{"formula": "Rh3Sr2Zn", "sg": "R-3m", "xc": "r2SCAN", "volume-normalized absorption cross section of a small nanosphere in water (400–700 nm) [μm²/μm³]": 20, "volume-normalized absorption cross section of a small nanosphere in water (700–1350 nm) [μm²/μm³]": 4.4}
{"formula": "monolayer WSe2 on Zn(0001)", "xc": "r2SCAN+rVV10 with HSE06 band edges", "remark": "this method failed a lab check: a barrier's change between two contacts, against spectra", "electron barrier height [eV]": 0.767, "hole barrier height [eV]": 0.982}
{"formula": "Pt", "sg": "Im-3m", "xc": "LDA (VWN)", "density of states within about 0.2 eV of the Fermi energy [states/eV per atom]": 0.972, "mean magnitude of the group velocity on the Fermi surface [10⁵ m/s]": 6.741}
{"formula": "melt-quenched amorphous Ge–As–Te (32 at.% Ge, 38 at.% As and 30 at.% Te)", "xc": "r2SCAN", "remark": "a learned potential made the glass", "zero-frequency dielectric constant": 19.090}
{"formula": "AuBi4Pt", "sg": "P21/c", "xc": "r2SCAN+rVV10", "shortest Pt–Bi distance [angstrom]": 2.77, "shortest Au–Bi distance [angstrom]": 2.85}
{"formula": "ilmenite MgO3Sn", "experimental value": "MgO3Sn (phase not stated): optical gap = 3.38 eV (film, direct allowed, spray-deposited from 1:1 Mg:Sn solution, annealed at 500 C, Tauc plot)", "xc": "HSE06", "calculated minimum direct energy gap [eV]": 4.82, "calculated Eg (with SOC) [eV]": 4.59, "mass density [g/cm3]": 5.64, "energy above the convex hull of competing phases [meV atom⁻¹]": 15}
{"formula": "vacancy-ordered double perovskite Br6Cs2Sn", "xc": "PBE", "calculated minimum direct energy gap [eV]": 1.46}
{"formula": "TaZr2", "sg": "Cm", "xc": "r2SCAN", "number of 4d electrons per zirconium atom in filled states": 3.1, "occupied Zr 4d band center relative to the Fermi level [eV]": -1.45, "number of 5d electrons per tantalum atom in filled states": 4.0, "occupied Ta 5d band center relative to the Fermi level [eV]": -1.51}